Ru5Ta4Mg (P4/mmm, No. 123) was studied in r2SCAN, where its unscreened free-carrier plasma energy ħω_p equals 3.79 eV, its minimum unscreened ħω_p over polarizations equals 1.22 eV, its lowest plasmon excitation energy equals 16.65 eV, its total solar absorptance of an opaque surface equals 45 %, its VLT (10 nm film) equals 17 % and its width of the hyperbolic region equals 0.22 eV.
Within LDA, AlPdCuZr (F-43m, No. 216) (keeping the ZrIrPdAl lattice) is found to have a N(E) within ~0.2 eV of E_F of 0.404 states/eV per atom and a mean Fermi velocity ⟨v_F⟩ of 4.442 10⁵ m/s.
CuNi8B2 (C2/m, No. 12) was studied in r2SCAN, where its average QTAIM charge of Ni equals 0.06 e, its average QTAIM charge of Cu equals -0.01 e and its average QTAIM charge of B equals -0.23 e.
MnLi2F5 (C2/c, No. 15) was studied in r2SCAN+U and HSE06, where its maximum polar-mode LO frequency ω_LO equals 699 cm^-1.
Mg2In3Te4 (P-3m1) was studied in r2SCAN+rVV10, where its volume equals 30.2 A^3/atom.
ZnCdSi2P4 (I-4, No. 82) was studied in r2SCAN + spin-orbit coupling, where its intrinsic Seebeck coefficient at 900 K with DOS scattering equals -727 μV K⁻¹.
Within r2SCAN, AgPd3Se (Pa-3, No. 205) is found to have a volume of 16.4 A^3/atom.
a Zr3Co contact to CdZnTe2 (001) was studied in r2SCAN with HSE06 band edges (remark: this method failed its lab check), where its n-type Schottky barrier equals 0.59 eV and its p-type Schottky barrier equals 0.88 eV.
Ti3C (Immm) was studied in r2SCAN+DMFT at 600 K with a fixed double counting, where its proportion of states on the magnetic ions at the poorer edge of the DMFT band gap, defined as 0 if the gap is absent or set by a broad band equals 0.00 %.
Al3InN4 (R3m, No. 160) (under biaxial strain of +2.4% in the (0001) plane) was studied in DD-r2SCANH, where its calculated energy gap equals 3.07 eV.
AgCuSc2Se4 (Cm, No. 8) was studied in LAK, where its calculated lowest direct band-gap energy E_dir equals 1.329 eV.
AgInCu (P21/m, No. 11) was studied in HSE06, where its N(E) within ~0.2 eV of E_F equals 0.214 states/eV per atom.
ZnCd4S2Se3 (Imm2, No. 44) was studied in Stillinger-Weber (force field), where its volume equals 25.5 A^3/atom.
SnCdAg2Se3S (Pm, No. 6) was studied in HISS (remark: doubtful: this method may have relaxed the cell to another structure than the given one), where its volume equals 27.7 A^3/atom.
N on O's site in ZnTa2O6 (P42/mnm) (site 4f at 0.31 0.31 0, in the growth that favours it most) was studied in r2SCAN with HSE06 band edges, where its defect formation energy E^f for a mid-gap Fermi level equals 1.73 eV.
Cr(110) on ZnWO4(010) (wolframite structure) was studied in r2SCAN+rVV10 (remark: this method failed a lab check: a work of adhesion's change between two substrates), where its ideal work of separation equals 1.89 J/m^2, its min(W_sep, 2γ_metal) equals 1.89 J/m^2 and its equilibrium wetting angle θ_eq equals 113 °.
K2TlSc3F12 (R-3m) was studied in r2SCAN + spin-orbit coupling, where its spin splitting ΔE_VB equals 0.00 meV, its coefficient α of the SOC-induced valence-band spin splitting equals 0.00 eV Å, its conduction-band spin splitting equals 0.00 meV and its conduction-band spin-splitting constant α equals 0.00 eV Å.
CoZnO3 (P-1, No. 2) was studied in r2SCAN+U, where its Co quadrupolar coupling magnitude equals 157 MHz and its maximum cobalt nuclear quadrupole resonance (NQR) frequency equals 33.6 MHz.
Ta2LaN4 (Cmcm, No. 63) was studied in r2SCAN, where its main component V_zz of the EFG tensor at La equals -8.44 ×10²¹ V/m², its electric field gradient asymmetry η at the lanthanum nucleus equals 0.41, its La quadrupolar coupling magnitude equals 42.1 MHz, its maximum lanthanum nuclear quadrupole resonance (NQR) frequency equals 8.85 MHz, its main component V_zz of the EFG tensor at Ta equals -21.8 ×10²¹ V/m² and its electric field gradient asymmetry η at the tantalum nucleus equals 0.02.
Li2CdCl2Br2 (Cmmm) (on the lattice of Li2MgCl2Br2) was studied in LDA, where its calculated energy gap equals 2.86 eV.
Co4EuSb3 (P4/mmm, No. 123) was studied in PBEsol, where its lowest zone-center optical phonon frequency (negative if imaginary) equals 67.01 cm^-1.
Mobile electrons in B20 cobalt monosilicide was studied in HSE06 + spin-orbit coupling, where its absolute Seebeck coefficient S(T = 900 K) at doping level N = 1e+18 cm⁻³ equals -32 μV K⁻¹, its absolute Seebeck coefficient S(T = 900 K) at doping level N = 1e+19 cm⁻³ equals -33 μV K⁻¹, its absolute Seebeck coefficient S(T = 900 K) at doping level N = 1e+20 cm⁻³ equals -44 μV K⁻¹ and its absolute Seebeck coefficient S(T = 900 K) at doping level N = 1e+21 cm⁻³ equals -88 μV K⁻¹.
Within r2SCAN0, jacobsite (Mn ferrite) is found to have an effective isotropic shear modulus μ of 70.9 GPa, an aggregate Young's modulus of 189 GPa, a Poisson coefficient ν in the isotropic approximation of 0.332, a C11 of 248 GPa, a C12 of 157 GPa and a C13 of 157 GPa.
Within r2SCAN, OsNaK3O6 (R-3c, No. 167) is found to have an E_hull of 0.0 meV atom⁻¹, a cohesion energy of 4.20 eV per atom, a D_calc of 4.07 g cm⁻³ and a DFT+SOC formation energy of -1.582 eV per atom.